{"formula": "Nb5N7", "sg": "C2/m", "xc": "DFT-r2SCAN", "volume of the unit cell (24 atoms) [Å³]": 277.2}
{"formula": "La2CoRhGe4", "sg": "Amm2", "xc": "DFT-r2SCAN", "unit cell volume (16 atoms) [Å³]": 320.2, "volume per atom [Å³]": 20.01}
{"formula": "CuAu-ordered GaAlAs2", "sg": "P-4m2", "xc": "DFT-r2SCAN", "unit-cell volume [Å³]": 91.28, "number of formula units Z": 1, "volume per atom [Å³]": 22.82}
{"formula": "Y5NiSe4", "sg": "I4/m", "xc": "DFT-r2SCAN", "volume of the unit cell [Å³]": 477.1, "number of atoms in the cell": 20}
{"formula": "Cs4Mn2PdF12", "sg": "I41/amd", "xc": "r2SCAN+U", "volume of the conventional unit cell [Å³]": 1408, "number of atoms in the cell": 76}
{"formula": "NiPtPdCu", "sg": "F-43m", "xc": "DFT-r2SCAN", "unit cell volume [Å³]": 211.4, "number of formula units Z": 4, "volume per atom [Å³]": 13.21}
{"formula": "IrPtNi2Al4", "sg": "I4mm", "xc": "PET-OMat-S (machine-learned potential)", "cell volume [Å³]": 212.8, "number of formula units Z": 2}
{"formula": "CaIr2Ge2", "sg": "P4/nmm", "xc": "DFT-r2SCAN", "unit cell volume (Z = 2) [Å³]": 179.7, "volume per atom [Å³]": 17.97}